Simulation summary

In2 Mo1 O10 Te2 (P2$_{1}$/c)
functional: r²SCAN+rVV10
G-modulus: 29.6 GPa
modulus of elasticity: 76.2 GPa
lateral contraction ratio ν: 0.29
density: 6.12 g/cm3
bulk modulus: 53.5 GPa
universal elastic anisotropy (A$_{U}$): 1.3

Zr2NbGa2 (P4/mbm)
functional: DFT-r2SCAN
G-modulus: 83.7 GPa
modulus of elasticity: 206 GPa
lateral contraction ratio ν: 0.23
density: 7.28 g/cm3
bulk modulus: 127 GPa
universal elastic anisotropy (A$_{U}$): 0.34

MgGaAlTe$_{4}$ (magnesium gallium aluminum telluride) (I-4)
functional: r²SCAN+rVV10
G-modulus: 17.4 GPa
modulus of elasticity: 44.1 GPa
lateral contraction ratio ν: 0.27
density: 4.68 g/cm3
bulk modulus: 32.0 GPa
universal elastic anisotropy (A$_{U}$): 1.1

ZnSbAs (R3m)
functional: r²SCAN+rVV10
G-modulus: 19 GPa
modulus of elasticity: 52 GPa